DFT results

formula	case	functional	bilayer binding energy [J/m2]
NbS2H	2D slab, parallel bilayer, S-on-H stacking	rev-vdW-DF2	0.345